At the r²SCAN + SOC level, electrons in ScAgBaF6 in P-31c shows a 300 K Seebeck coefficient when doped to 1e+18 carriers per cubic centimeter of -438 uV/K, a 300 K Seebeck coefficient when doped to 1e+19 carriers per cubic centimeter of -245 uV/K and a 300 K Seebeck coefficient when doped to 1e+20 carriers per cubic centimeter of -86 uV/K.
According to r²SCAN + SOC, electrons in Cr2PbRb2O8 in R-3m has a 300 K Seebeck coefficient when doped to 1e+18 carriers per cubic centimeter of -608 uV/K, a 300 K Seebeck coefficient when doped to 1e+19 carriers per cubic centimeter of -410 uV/K, a 300 K Seebeck coefficient when doped to 1e+20 carriers per cubic centimeter of -213 uV/K and a 300 K Seebeck coefficient when doped to 1e+21 carriers per cubic centimeter of -46 uV/K.
At the r²SCAN + SOC level, electrons in TlSe-type thallium indium ditelluride (remark: The undoped crystal's own electrons and holes change the coefficient by 10 μV/K or more up to 10¹⁹ per cm³ at 900 K, and the second set's often at heavier doping and lower temperature too. Those values hang on the gap, and on giving electrons and holes the same relaxation time. r2SCAN usually makes a gap too narrow. HSE06 gives these bands a gap of 0.84 eV) shows a 300 K Seebeck coefficient when doped to 1e+18 carriers per cubic centimeter of -421 uV/K, a 300 K Seebeck coefficient when doped to 1e+19 carriers per cubic centimeter of -234 uV/K, a 300 K Seebeck coefficient when doped to 1e+20 carriers per cubic centimeter of -105 uV/K and a 300 K Seebeck coefficient when doped to 1e+21 carriers per cubic centimeter of -36 uV/K.
At the r²SCAN + SOC level, electrons in ZrBa2S4 in I4/mmm (remark: The undoped crystal's own electrons and holes change the coefficient by 10 μV/K or more up to 10¹⁸ per cm³ at 900 K, and the second set's often at heavier doping and lower temperature too. Those values hang on the gap, and on giving electrons and holes the same relaxation time. r2SCAN usually makes a gap too narrow. HSE06 gives these bands a gap of 1.35 eV) shows a 300 K Seebeck coefficient when doped to 1e+18 carriers per cubic centimeter of -452 uV/K, a 300 K Seebeck coefficient when doped to 1e+19 carriers per cubic centimeter of -254 uV/K and a 300 K Seebeck coefficient when doped to 1e+20 carriers per cubic centimeter of -71 uV/K.